First-principles data

Heusler Co2MnSi in Fm-3m by rev-vdW-DF2 => unit cell volume (Z = 4) 175.7 Å³, volume per atom 10.98 Å³
Eu4Bi2O in I4/mmm by r2SCAN => unit cell volume (Z = 2) 414.1 Å³